r²SCAN gives CuInSSe (P1, triclinic) a unit cell volume (Z = 4) of 366.0 Å³.

r²SCAN gives barium magnesium selenide (BaMgSe₂) (P6₃/mmc, hexagonal) a unit-cell volume of 220.3 Å³ and a number of atoms in the cell of 8.

PBEsol0 predicts that lithium copper rhodium sulfide (LiCu₂Rh₃S₆) (R3̄, rhombohedral) has a unit-cell volume (hexagonal axes) of 531.2 Å³ and a number of formula units Z of 3.

MS-B86bl gives magnesium gallium germanide (MgGa₂Ge) (P4/mmm, tetragonal) a unit-cell volume (4 atoms) of 73.93 Å³.